Calculated properties

La3Ga2Si4 in C2/m, no. 12 by r2SCAN meta-GGA -> mean Bader basin volume (La) 23.2 Å³, mean Bader basin volume (Ga) 20.6 Å³, mean Bader basin volume (Si) 22.5 Å³
NiAl3 in Pmmm, -0.8% biaxial strain in the (001) plane by SCAN -> calculated band gap 0.00 eV; vs experiment: unstrained NiAl3 (Pnma): band gap 0 eV (metallic, no gap)
Zr2Co3Ni in R-3m by r2SCAN meta-GGA -> volume 13.4 Å³/atom
C18H10Br2N2O2S in C2/c, no. 15 by HSE06 hybrid DFT -> calculated band gap 3.16 eV
NbMoWPt2Si6 in P1, no. 1, P1 ordering, 0% unlike pairs by optB88-vdW (remark: doubtful: it includes the strain energy of another functional's geometry) -> energy relative to the Cm order -3.268 meV/atom
Pt3Au6ZnHg2 in Cmm2, no. 35, +2% biaxial strain parallel to (100) by HSE06 hybrid DFT -> density of states within about 0.4 eV of the Fermi level 0.258 states/eV per atom, energy relative to the unstrained cell 3.898 meV/atom, mean in-plane stress, positive in tension 1.820 GPa
Pm-3n Nb3Te(100) on Pnma InSbS3(001) by r2SCAN+rVV10 (remark: this method failed a lab check: work of separation) -> work of separation 2.53 J/m²
BaNiGa3 in Cmcm by r2SCAN meta-GGA -> shear modulus 29.5 GPa, Young's modulus 76.0 GPa, Poisson ratio 0.29, density 6.44 g/cm³, hydrostatic bulk modulus 58.0 GPa, universal anisotropy index 0.43
francium chloride in Pm-3m, no. 221 by r2SCAN+rVV10 -> energy above hull 0.0 meV/atom, density 5.91 g/cm³, formation energy with spin-orbit coupling -2.267 eV/atom
InGa6P5As2 in R3m, no. 160, uniaxially strained by -1.5% along [11-20] by DFT (PBEsol) -> lowest optical phonon at the zone centre (negative if imaginary) 32.77 cm⁻¹
brannerite-type magnesium metavanadate by r2SCAN meta-GGA -> mean electron mass 3.60 m_e
amorphous Sb20Se60Te20 by r2SCAN+rVV10 (remark: a learned potential made the glass) -> density 5.22 g/cm³